Crystal, Space group, Case, Functional, Remark, Result
tetragonal La4PdZn3, P4/mmm, -, DFT-r2SCAN, -, real part ε_1 of the complex permittivity for 633 nm light -4.3; imaginary part of the relative permittivity at 633 nm 18
NdOs2Si2, I4/mmm, -, DFT-r2SCAN, -, Im ε_inter at ħω = 0.5 eV 47; Im ε_inter at ħω = 0.75 eV 29; Im ε_inter at ħω = 1 eV 19; Im ε_inter at ħω = 1.25 eV 13; Im ε_inter at ħω = 1.5 eV 12; Im ε_inter at ħω = 2 eV 9.6
monoclinic Ga2Se2S, Cc, -, DFT-r2SCAN, -, ΔE_f -0.7 eV/atom
As4Se3, R-3m, -, rMS-RPBEl, doubtful: it includes the strain energy of another functional's geometry, ΔE_f 0.0 eV/atom
orthorhombic K5AuO2, Cmcm, -, r2SCAN+rVV10, -, mean atomic volume 28 Å³/atom
tetragonal Au5Sb, P4/mmm, -, DFT-HSE06, -, calculated fundamental gap including spin–orbit effects 0.00 eV
trigonal K3NpTi2O8, P-3m1, -, r2SCAN+U, -, closest Ti–O contact distance 1.69 angstrom; closest Np–O contact distance 2.14 angstrom; closest K–O contact distance 2.50 angstrom
orthorhombic Mg4BiSbN, Cmcm, -, DFT-r2SCAN, -, Im ε_inter at ħω = 3 eV 9.5; Im ε_inter at ħω = 5 eV 13
BaCu2As2, I4/mmm, "(001) surface, ending in half a plane of Ba over As", DFT-r2SCAN, -, E_surf 0.7 J m-2
monoclinic KNaZnO2, C2/c, temp. 300 K, DFT-r2SCAN, -, median heat-carrier speed in the least thermally conductive direction 1.6 km/s; median heat-carrier lifetime in the least thermally conductive direction 1.7 ps
cubic LiMg2Ga, Fm-3m, conduction-band electrons, r2SCAN+SOC, "The undoped crystal's own electrons and holes change the coefficient by 10 μV/K or more up to 10²¹ per cm³ at 300 K, up to 10²¹ at 600 K and up to 10²¹ at 900 K, and the second set's often at heavier doping and lower temperature too. Those values hang on the overlap, and on giving electrons and holes the same relaxation time. r2SCAN can close a real gap. HSE06 gives these bands no gap", Seebeck coefficient α for a doping density of 1e+18/cm³ at 600 K -2 uV/K; Seebeck coefficient α for a doping density of 1e+19/cm³ at 600 K -2 uV/K; Seebeck coefficient α for a doping density of 1e+20/cm³ at 600 K -3 uV/K; Seebeck coefficient α for a doping density of 1e+21/cm³ at 600 K -9 uV/K
TiSn2O4, P42/mbc, (100) surface, r2SCAN+rVV10, -, E_surf 0.5 J m-2
monoclinic Y2Br5, P21/m, -, r2SCAN+rVV10, -, mean atomic volume 29 Å³/atom
tetragonal PtCu, P4/nmm, with the lattice vectors of PtAu, DFT-r2SCAN, -, average nearest-neighbor distance 2.749 angstrom; mean bond length between the Cu site and its 12 nearest neighbours 2.864 angstrom
tetragonal LaZnGa3, I-4m2, -, MACE-MPA-0 (machine-learned potential), -, single-crystal elastic constant C44 34.14 GPa; Poisson's ratio (Hill) 0.284; polycrystalline longitudinal sound velocity 4.104 km/s; transverse acoustic velocity v_T in polycrystalline form 2.255 km/s; Debye temperature from elastic constants 274.8 K
cubic Na6CaCl8, Fm-3m, -, DFT-r2SCAN, -, mean Na Bader volume 9.3 Å³; mean Ca Bader volume 12.7 Å³; mean Cl Bader volume 35.8 Å³